Computed values

CdAlBiTe (space group R3m, No. 160) by r2SCAN+rVV10 => volume of the conventional unit cell (hexagonal axes, 12 atoms) 396.6 Å³